With MACE-MPA-0 (machine-learned potential), we obtain for Cd4O3S in Pm-3m a cell volume V (Z = 1) of 122.6 Å³ and a volume per atom of 15.33 Å³. With WC, we obtain for Mg2ScPd2 in C2/m a cell volume V of 174.0 Å³ and a number of atoms in the cell of 10. Calculations on HfO4Zn2 in C2/m with MACE-MPA-0 (machine-learned potential) yield a cell volume V of 184.5 Å³ and a number of atoms in the cell of 14. Calculations on AgFr2I6Mo in Fm-3m with r²SCAN yield a cell volume V of 1629 Å³ and a number of formula units Z of 4.